{"compound": "MnCu4O2", "space_group": "R-3", "method": "r²SCAN", "remark": "the magnetic order is undecided", "magnetic moment [μB/formula unit]": 0.00}
{"compound": "NaGeTaO5", "space_group": "C2/c", "method": "r2SCAN+rVV10", "magnetic moment [μB/formula unit]": 0.00}
{"compound": "CaBe₂As₂", "space_group": "I4/mmm, tetragonal", "method": "r2SCAN+rVV10", "magnetic moment [μB/formula unit]": 0.00}
{"compound": "Mn(OH)Cl", "space_group": "Pnma, orthorhombic", "method": "r2SCAN+U+rVV10", "magnetic moment [μB/formula unit]": 0.00}
{"compound": "EuAuGe", "space_group": "R32, rhombohedral", "method": "r²SCAN", "magnetic moment [μB/formula unit]": 6.83}
{"compound": "Sr3IrO6", "space_group": "P21/c", "method": "r²SCAN", "magnetic moment [μB/formula unit]": 0.00}
{"compound": "Zr₃PdZn₈", "space_group": "R3m, rhombohedral", "method": "r²SCAN", "magnetic moment [μB/formula unit]": 1.63}
{"compound": "Nd₃InSe₆", "space_group": "P2₁2₁2, orthorhombic", "method": "r²SCAN", "remark": "4f moments left out", "magnetic moment [μB/formula unit]": 0.00}
{"compound": "MnFe₂", "space_group": "C2/m, monoclinic", "method": "rSCAN", "remark": "doubtful", "magnetic moment [μB/formula unit]": 0.00}
{"compound": "SiTeS", "space_group": "C2/m", "method": "r2SCAN+rVV10", "magnetic moment [μB/formula unit]": 0.00}
{"compound": "TaMnPt₆", "space_group": "P4/mmm, tetragonal", "method": "PBEsol", "magnetic moment [μB/formula unit]": 4.75}
{"compound": "BaCaAs₂O₇", "space_group": "P1̄, triclinic", "method": "r2SCAN+rVV10", "magnetic moment [μB/formula unit]": 0.00}
{"compound": "Sc₂PbC MAX phase", "method": "r²SCAN", "magnetic moment [μB/formula unit]": 0.00}
{"compound": "Rb₆TlPb₈", "space_group": "R3̄, rhombohedral", "method": "r²SCAN", "magnetic moment [μB/formula unit]": 0.00}
{"compound": "HoPtBi", "space_group": "F4̄3m, cubic", "method": "r²SCAN", "remark": "other calculations of this phase find no net moment", "magnetic moment [μB/formula unit]": 3.77}
{"compound": "Mn₂Au₃Si", "space_group": "Cmcm, orthorhombic", "method": "r²SCAN", "magnetic moment [μB/formula unit]": 0.00}